DFT results

r²SCAN predicts that Ti2TaMoCo12 (Fmm2) (remark: doubtful) has a density of states within about 0.4 eV of the Fermi level of 0.971 states/eV per atom, a spin polarisation near the Fermi level of -50.30 % and a largest spin moment on one atom of 1.391 μB.
r2SCAN with HSE06 band edges gives the H_i defect in w-BN (P63mc) (remark: further charges may be stable) a zero phonon line (hole capture at charge -1) of 3.70 eV, a relaxation energy (hole capture at charge -1) of 1.75 eV, a mean phonon energy (hole capture at charge -1) of 102 meV, a lower bound on the Huang Rhys factor (hole capture at charge -1) of 17.2, a classical barrier to nonradiative capture (hole capture at charge -1) of 0.54 eV and an emission peak if radiative (hole capture at charge -1) of 1.95 eV.
r²SCAN predicts that Ag2CaSiSSe3 (Cm) has a computed smallest direct gap of 1.960 eV.
r2SCAN+U gives CaMn(SeO4)2 (I-4m2) (at 300 K) a cubic forces at classical thermal displacements percent of harmonic of 16, a four phonon percent of heat carrying phonons scattering of 19 and a tunnelling percent of conductivity of 26.
r2SCAN+rVV10 shifted to the HSE06 gap predicts that Cs7Fe4S8 (Cc) has a refractive index at long wavelengths of 2.12, an electronic permittivity of 4.48, a refractive index at 589 nm of 2.39, a birefringence at long wavelengths of 0.014, a birefringence at 589 nm of 0.050 and an onset of direct absorption at 1 per μm of 2.25 eV.
r²SCAN gives Ag2PdF4 (I4/mmm) a volume of 15 Å³/atom.
r²SCAN gives TbCoSn (Pnma) a nearest neighbours (Co–Sn) of 2.65 Å and a nearest neighbours (Tb–Co) of 2.97 Å.
HSE06 gives RbMoSbO6 (Ima2) a lattice thermal conductivity along a at 300 K by the Boltzmann equation in HSE06 of 2.94 W/(m K), a lattice thermal conductivity along b at 300 K by the Boltzmann equation in HSE06 of 2.43 W/(m K), a lattice thermal conductivity along c at 300 K by the Boltzmann equation in HSE06 of 1.65 W/(m K), a free path beyond which half of the heat is carried at 300 K by the Boltzmann equation in HSE06 of 8.3 nm, a mean lattice thermal conductivity with one isotope of each element at 300 K by the Boltzmann equation in HSE06 of 2.35 W/(m K) and a share of the heat-carrying phonons' scattering that is by four-phonon collisions at 300 K by the Boltzmann equation in HSE06 of 9.5 %.
r²SCAN predicts that BaSrSeSO8 (P3m1) has a lowest optical phonon at the zone centre (negative if imaginary) of -67.70 cm⁻¹, a mean electronic relative permittivity of 2.438, a long-wavelength refractive index (mean over directions) of 1.561 and a birefringence (extraordinary less ordinary index) of -0.021.
r²SCAN predicts that NdCu4Au (F-43m) has a mean Bader charge (Nd) of 1.51 e, a mean Bader charge (Cu) of -0.17 e and a mean Bader charge (Au) of -0.82 e.
r²SCAN predicts that MnFe2Zn6 (C2/m) has a states at the Fermi level per eV per atom of its element (Mn 3d) of 0.41, a states at the Fermi level per eV per atom of its element (Fe 3d) of 0.52 and a states at the Fermi level per eV per atom of its element (Zn 3d) of 0.007.
r²SCAN predicts that TiTa3C2As2 (P3m1) has a states at Fermi level with spin-orbit coupling of 0.25 per eV per atom.
r2SCAN+rVV10 gives Tl3Cr2O8 (R-3m) a mean electron mass of 7.40 m_e.
r²SCAN gives Ba6Nd2Ti4O17 (P63/mmc) (remark: 4f levels left out) an energy above hull of 19 meV/atom and a density of 5.54 g/cm³.
HSE06 with spin–orbit coupling gives Sn2SeS (Pmn21) a undoped conductivity over relaxation time (600 K) of 0.00041 ×10¹⁸ per Ω m s and a undoped conductivity over relaxation time (900 K) of 0.019 ×10¹⁸ per Ω m s.
r2SCAN+rVV10 gives Cs4InSbCl12 (P4/mmm) a hole mass (in the ab plane) of 1.7 m_e.